r2SCAN predicts that the (102) face of GaO<sub>3</sub>Sc (Pnma) (against: SiC) (remark: about 0.6 eV less on a face of like energy) has a surface semilocal ionization energy of 7.77 eV and a surface electron affinity (semilocal DFT) of 2.57 eV.

r2SCAN gives the (1-10) face of Hf<sub>3</sub>O<sub>8</sub>Sn (P1) (against: InP) (remark: from the mean of two faces 0.4 eV apart; a learned potential puts a cut that couldn't be used 0.28 J/m² lower) a surface semilocal ionization energy of 6.47 eV and a surface electron affinity (semilocal DFT) of 2.21 eV.

r²SCAN+rVV10 gives the (110) face of ClHg<sub>2</sub>Sb<sub>3</sub> (C2/c) (atoms: as cut) a surface semilocal ionization energy of 4.96 eV and a surface electron affinity (semilocal DFT) of 4.17 eV.